DFT results

La$_2$RhPd (space group Amm2, orthorhombic)
functional: HISS
volume of the conventional unit cell (Z = 2): 198.1 Å³

Zr$_6$NiBi$_2$ (space group P$\bar{6}$2m, hexagonal)
functional: HISS
volume of the conventional unit cell (Z = 1): 196.5 Å³

inverse spinel NiFe$_2$O$_4$ (space group Imma, orthorhombic)
functional: DFT-r2SCAN
volume of the conventional unit cell: 286.2 Å³
number of atoms in the cell: 28

BaPdTe (space group P6$_3$/mmc, hexagonal)
functional: DFT-r2SCAN
volume of the conventional unit cell (Z = 2): 176.5 Å³

CrMoC$_2$ (space group R$\bar{3}$m, rhombohedral)
functional: DFT-PBEsol
volume of the conventional unit cell (hexagonal axes, Z = 3): 111.8 Å³
volume per atom: 9.320 Å³

PtIn$_2$Se$_5$ (space group C2/m, monoclinic)
functional: r2SCAN+rVV10
volume of the conventional unit cell (Z = 4): 799.7 Å³
volume per atom: 24.99 Å³

Sr$_2$GaCrPO$_3$ (space group P4/nmm, tetragonal)
functional: DFT-r2SCAN
volume of the conventional unit cell (Z = 2): 241.6 Å³
volume per atom: 15.10 Å³

BaZnIn$_2$Ge (space group Imm2, orthorhombic)
functional: HSE12s
volume of the conventional unit cell (10 atoms): 263.8 Å³
volume per atom: 26.38 Å³

L12 ZrIr3 (space group Pm-3m)
functional: MACE-MPA-0 (machine-learned potential)
volume of the conventional unit cell: 63.52 Å³
number of atoms in the cell: 4

BaCaSn$_2$O$_6$ (space group Amm2, orthorhombic)
functional: DFT-r2SCAN
volume of the conventional unit cell: 272.9 Å³
number of atoms in the cell: 20

InGa$_3$PAs$_3$ (space group Pm, monoclinic)
functional: MACE-MPA-0+D3(BJ) (machine-learned potential)
volume of the conventional unit cell (8 atoms): 188.9 Å³

Zr$_3$Au (space group P4/mmm, tetragonal)
functional: DFT (LDA)
volume of the conventional unit cell: 80.96 Å³
number of atoms in the cell: 4
volume per atom: 20.24 Å³

Cs$_2$TaSCl$_5$ (space group I4mm, tetragonal)
functional: PET-MAD-S 1.6+D3(BJ) (machine-learned potential)
volume of the conventional unit cell (Z = 2): 537.5 Å³

Sr$_4$Fe$_3$MoO$_{12}$ (space group P4/mmm, tetragonal)
functional: r2SCAN+U
volume of the conventional unit cell: 241.4 Å³
number of formula units Z: 1

BaAg$_3$Sb$_2$ (space group C2/m, monoclinic)
functional: r2SCAN+rVV10
volume of the conventional unit cell: 613.2 Å³
number of formula units Z: 4

willemite-II Si$_3$N$_4$
functional: DFT-PBEsol
volume of the conventional unit cell (28 atoms): 268.9 Å³
volume per atom: 9.604 Å³

In3AlAs4 (space group Pmm2)
functional: r2SCAN+SOC
volume of the conventional unit cell (8 atoms): 215.3 Å³
volume per atom: 26.91 Å³

Na$_3$PuV$_2$S$_6$ (space group C2/m, monoclinic)
functional: DFT-r2SCAN
volume of the conventional unit cell: 471.4 Å³
number of atoms in the cell: 24

Mo2WPt6Cu2Ni (space group Amm2)
functional: MACE-MPA-0 (machine-learned potential)
volume of the conventional unit cell (Z = 2): 352.8 Å³
volume per atom: 14.70 Å³

NbBeSi (space group Pnma, orthorhombic)
functional: DFT-r2SCAN
volume of the conventional unit cell: 151.2 Å³
number of formula units Z: 4

celestite (SrSO$_4$)
functional: HSEsol
volume of the conventional unit cell: 300.5 Å³
number of atoms in the cell: 24

RhF$_3$ (space group R$\bar{3}$c, rhombohedral)
functional: PET-MAD-S 1.6+D3(BJ) (machine-learned potential)
volume of the conventional unit cell (hexagonal axes): 277.7 Å³
number of formula units Z: 6

BaSrAu2Bi2 (space group P-3m1)
functional: r2SCAN+rVV10
volume of the conventional unit cell: 183.9 Å³
number of formula units Z: 1
volume per atom: 30.65 Å³

Rb2ZnSn (space group Cmcm)
functional: DFT-r2SCAN
volume of the conventional unit cell (Z = 4): 633.0 Å³
volume per atom: 39.56 Å³